{"compound": "Sn3O4", "space_group": "P42/mbc", "system": "temperature: 300", "method": "r2SCAN meta-GGA", "κL along c at 300 K (r2SCAN-BTE) [W/m-K]": 10.67}
{"compound": "PtTiO₄", "space_group": "I4₁md", "system": "temperature: 300", "method": "r2SCAN meta-GGA", "κL along c at 300 K (r2SCAN-BTE) [W/m-K]": 16.50}
{"compound": "Cd2SeS", "space_group": "I-42d", "system": "temperature: 300", "method": "r2SCAN meta-GGA", "κL along c at 300 K (r2SCAN-BTE) [W/m-K]": 8.11}
{"compound": "TaBO₄", "space_group": "I4₁/amd", "system": "temperature: 300, grain: 1000", "method": "r2SCAN meta-GGA", "κL along c at 300 K (r2SCAN-BTE) [W/m-K]": 51.97}